## Al3NiY2 in P63/mmc
r2SCAN meta-GGA results
distance to the convex hull: 57 meV per atom
cohesive energy: 4.50 eV atom⁻¹
total DOS at the Fermi energy: 0.71 per eV per atom
γ_band: 9.96 mJ/(mol K²)
crystal density: 4.68 g/cm3

## AuLa5Zn4 in P4/mmm
r2SCAN meta-GGA results
distance to the convex hull: 7 meV per atom
cohesive energy: 3.33 eV atom⁻¹
total DOS at the Fermi energy: 0.89 per eV per atom
γ_band: 20.9 mJ/(mol K²)
crystal density: 7.22 g/cm3
energy of formation including the spin-orbit interaction: -0.439 eV atom⁻¹

## La2Pt3Sn4Zn in P-4m2
r2SCAN meta-GGA results
distance to the convex hull: 25 meV per atom
cohesive energy: 4.84 eV atom⁻¹
total DOS at the Fermi energy: 0.36 per eV per atom
γ_band: 8.6 mJ/(mol K²)
crystal density: 10.24 g/cm3
energy of formation including the spin-orbit interaction: -0.876 eV atom⁻¹

## ThB12 (thorium dodecaboride) in Fm-3m
r2SCAN meta-GGA results
distance to the convex hull: 27 meV per atom
cohesive energy: 6.43 eV atom⁻¹
total DOS at the Fermi energy: 0.12 per eV per atom
γ_band: 3.6 mJ/(mol K²)
crystal density: 5.48 g/cm3
energy of formation including the spin-orbit interaction: -0.256 eV atom⁻¹

## NSc2Se in R-3m
r2SCAN meta-GGA results
distance to the convex hull: 103 meV per atom
cohesive energy: 5.75 eV atom⁻¹
total DOS at the Fermi energy: 0.42 per eV per atom
γ_band: 4.00 mJ/(mol K²)
crystal density: 4.93 g/cm3

## Mn2NiSe4 in Fd-3m
r2SCAN meta-GGA results
distance to the convex hull: 15 meV per atom
cohesive energy: 3.69 eV atom⁻¹
total DOS at the Fermi energy: 0.48 per eV per atom
γ_band: 7.91 mJ/(mol K²)
crystal density: 5.74 g/cm3

## PaRbTe2 in R-3m
r2SCAN+rVV10 results
distance to the convex hull: 14 meV per atom
cohesive energy: 4.32 eV atom⁻¹
total DOS at the Fermi energy: 0.39 per eV per atom
γ_band: 3.72 mJ/(mol K²)
crystal density: 6.40 g/cm3
energy of formation including the spin-orbit interaction: -1.128 eV atom⁻¹

## PbCmV2O8 in I-4m2
r2SCAN meta-GGA results
distance to the convex hull: 75 meV per atom
cohesive energy: 5.74 eV atom⁻¹
total DOS at the Fermi energy: 0.14 per eV per atom
γ_band: 0.40 ×10⁻⁴ k_B/K per atom
crystal density: 6.66 g/cm3
net magnetisation: 6.11 μB per formula unit

## Pd2YZn2 in P21/m
r2SCAN meta-GGA results
distance to the convex hull: 73 meV per atom
cohesive energy: 3.71 eV atom⁻¹
total DOS at the Fermi energy: 0.47 per eV per atom
γ_band: 5.60 mJ/(mol K²)
crystal density: 8.10 g/cm3

## L12 Pd3V
r2SCAN meta-GGA results
distance to the convex hull: 0.0 meV per atom
cohesive energy: 4.52 eV atom⁻¹
total DOS at the Fermi energy: 0.94 per eV per atom
γ_band: 8.92 mJ/(mol K²)
crystal density: 10.53 g/cm3

## CdRb3Sn4 in Pmmn
r2SCAN meta-GGA results
distance to the convex hull: 19 meV per atom
cohesive energy: 2.33 eV atom⁻¹
total DOS at the Fermi energy: 0.30 per eV per atom
γ_band: 5.60 mJ/(mol K²)
crystal density: 4.31 g/cm3
energy of formation including the spin-orbit interaction: -0.282 eV atom⁻¹

## Cu3Hf2Ni in P4mm
r2SCAN meta-GGA results
distance to the convex hull: 44 meV per atom
cohesive energy: 5.08 eV atom⁻¹
total DOS at the Fermi energy: 0.31 per eV per atom
γ_band: 4.38 mJ/(mol K²)
crystal density: 11.49 g/cm3
energy of formation including the spin-orbit interaction: -0.241 eV atom⁻¹

## Nb14WAl in P4/mmm
r2SCAN meta-GGA results
distance to the convex hull: 31 meV per atom
cohesive energy: 6.39 eV atom⁻¹
total DOS at the Fermi energy: 1.10 per eV per atom
γ_band: 41.6 mJ/(mol K²)
crystal density: 8.84 g/cm3
energy of formation including the spin-orbit interaction: -0.040 eV atom⁻¹

## Au3Nb10RuTa2 in Pmmm
r2SCAN meta-GGA results
distance to the convex hull: 17 meV per atom
cohesive energy: 6.21 eV atom⁻¹
total DOS at the Fermi energy: 1.14 per eV per atom
γ_band: 43.0 mJ/(mol K²)
crystal density: 11.72 g/cm3
energy of formation including the spin-orbit interaction: -0.190 eV atom⁻¹

## Pd2TeSe2 in P21/m
r2SCAN meta-GGA results
distance to the convex hull: 119 meV per atom
cohesive energy: 3.34 eV atom⁻¹
total DOS at the Fermi energy: 0.46 per eV per atom
γ_band: 5.45 mJ/(mol K²)
crystal density: 7.34 g/cm3
energy of formation including the spin-orbit interaction: -0.228 eV atom⁻¹

## PrBi in Fm-3m
r2SCAN+rVV10 results
remark: 4f levels left out
distance to the convex hull: 0.0 meV per atom
total DOS at the Fermi energy: 0.12 per eV per atom
γ_band: 0.56 mJ/(mol K²)
crystal density: 8.38 g/cm3
energy of formation including the spin-orbit interaction: -1.204 eV atom⁻¹
measured: formation enthalpy -47.8 kcal/mol (NaCl type)

## CCrGaTi in P63mc
r2SCAN meta-GGA results
distance to the convex hull: 80 meV per atom
cohesive energy: 5.13 eV atom⁻¹
total DOS at the Fermi energy: 0.35 per eV per atom
γ_band: 3.28 mJ/(mol K²)
crystal density: 6.06 g/cm3

## BaIrPdIn2 in P4/nmm
r2SCAN meta-GGA results
distance to the convex hull: 40 meV per atom
cohesive energy: 4.12 eV atom⁻¹
total DOS at the Fermi energy: 0.57 per eV per atom
γ_band: 6.75 mJ/(mol K²)
crystal density: 9.16 g/cm3
energy of formation including the spin-orbit interaction: -0.502 eV atom⁻¹

## AlFeMn2 in Imm2
r2SCAN meta-GGA results
distance to the convex hull: 25 meV per atom
cohesive energy: 3.84 eV atom⁻¹
total DOS at the Fermi energy: 0.42 per eV per atom
γ_band: 3.96 mJ/(mol K²)
crystal density: 6.18 g/cm3

## Zr2TaAu in Pmmm
r2SCAN meta-GGA results
distance to the convex hull: 87 meV per atom
cohesive energy: 5.94 eV atom⁻¹
total DOS at the Fermi energy: 0.82 per eV per atom
γ_band: 7.76 mJ/(mol K²)
crystal density: 11.59 g/cm3
energy of formation including the spin-orbit interaction: -0.273 eV atom⁻¹

## La4AgTe2Se in P2/m
r2SCAN+rVV10 results
distance to the convex hull: 43 meV per atom
cohesive energy: 4.98 eV atom⁻¹
total DOS at the Fermi energy: 0.74 per eV per atom
γ_band: 14.00 mJ/(mol K²)
crystal density: 6.54 g/cm3
energy of formation including the spin-orbit interaction: -1.505 eV atom⁻¹

## C2S3Sc6Se in C2/m
r2SCAN meta-GGA results
distance to the convex hull: 25 meV per atom
cohesive energy: 5.93 eV atom⁻¹
total DOS at the Fermi energy: 0.33 per eV per atom
γ_band: 9.2 mJ/(mol K²)
crystal density: 3.92 g/cm3

## Al4LaSc5 in P4/mmm
r2SCAN meta-GGA results
distance to the convex hull: 48 meV per atom
cohesive energy: 4.21 eV atom⁻¹
total DOS at the Fermi energy: 0.50 per eV per atom
γ_band: 11.7 mJ/(mol K²)
crystal density: 3.65 g/cm3

## Ga2NiTe4 in P1
r2SCAN+rVV10 results
distance to the convex hull: 74 meV per atom
cohesive energy: 3.27 eV atom⁻¹
total DOS at the Fermi energy: 0.10 per eV per atom
γ_band: 1.61 mJ/(mol K²)
crystal density: 5.86 g/cm3
energy of formation including the spin-orbit interaction: -0.266 eV atom⁻¹